First-principles data

| Formula | Space group | Functional | Result |
|---|---|---|---|
| LiBiO2 | P21/m, #11 | r2SCAN+D3(BJ) | cell volume V (8 atoms) 113.2 Å³ |
| MgSiN2 | P3m1, #156 | revPBE | unit-cell volume 45.03 Å³; number of formula units Z 1 |
| Ba4SnGe3O12 | P1, #1 | DFT-PBEsol | unit-cell volume 340.3 Å³; number of formula units Z 1 |
| Ba2SrAg | P4mm | PET-OMAD-S (machine-learned potential) | cell volume V 171.5 Å³; number of formula units Z 1; volume per atom 42.86 Å³ |
| IrIn2 | Fddd, #70 | DFT-PBE | unit-cell volume 985.0 Å³; number of atoms in the cell 48 |
| half-Heusler HfNiSn | F-43m | AM05 | cell volume (Z = 4) 219.6 Å³; volume per atom 18.30 Å³ |
| ordered GeS0.25Se0.75 | Pm, #6 | rev-vdW-DF2 | volume of the conventional unit cell 183.6 Å³; number of atoms in the cell 8 |
| Ni3ZnC | Pm-3m | DFT-r2SCAN | conventional cell volume 52.00 Å³; number of atoms in the cell 5 |